With PBE, we obtain for TaWGe2Si2 (C2) a unit cell volume (Z = 2) of 183.9 Å³.
With HSE06, we obtain for AlIn3Te4 (I422) a unit cell volume of 503.7 Å³ and a number of formula units Z of 2.
Calculations on Cd2HgZnTe4 (P3m1) with SevenNet-0 (machine-learned potential) yield a unit cell volume of 278.0 Å³ and a number of formula units Z of 1.
Calculations on zinc-blende SiGe (F-43m) with MS2 yield a unit cell volume of 171.4 Å³, a number of formula units Z of 4 and a volume per atom of 21.42 Å³.
With r2SCAN, we obtain for L12 Pd3Fe (Pm-3m) a unit cell volume (Z = 1) of 57.67 Å³.
Calculations on FeSi-type rhenium monosilicide with LAK yield a unit cell volume of 110.0 Å³ and a number of atoms in the cell of 8.
With PBE, we obtain for K2NiAs2 (Cmcm) a unit cell volume of 526.2 Å³, a number of atoms in the cell of 20 and a volume per atom of 26.31 Å³.
Calculations on Pb2Zn2Se3Te (C2) with vdW-DF yield a unit cell volume of 559.9 Å³ and a number of formula units Z of 2.